First-principles data

Compound & Space group & Case & Functional & Remark & Result \\
\hline
Mo2Al3 & I4/mmm, #139 & using the Ru2Al3 cell parameters & PBE & - & density of states within about 0.2 eV of the Fermi energy 0.763 states/eV per atom \\
CmBO3 & P-1, #2 & - & HSE06 & - & theoretical band-gap energy 5.62 eV \\
KInSe2 & I4/mcm, #140 & using the TlInSe2 cell parameters & LDA & without LO-TO splitting & highest Γ-point phonon frequency 238 cm⁻¹ \\
Lu3InC & Pm-3m & - & optB88-vdW & - & density of states within about 0.2 eV of the Fermi energy 0.131 states/eV per atom \\
half-Heusler titanium cobalt antimonide & - & - & r²SCAN+rVV10 & - & theoretical band-gap energy 1.21 eV \\
Tl4HgSeS2 & C2/m & - & r²SCAN+rVV10 & - & average volume per atom 29.5 A^3/atom \\
Cs2MgBr4 & P21/m, #11 & - & HSEsol & - & theoretical band-gap energy 5.16 eV \\
Heusler LiNi2Sn & - & - & PBEsol & - & c44 78.96 GPa; Poisson's ratio (Voigt–Reuss–Hill average) 0.388 \\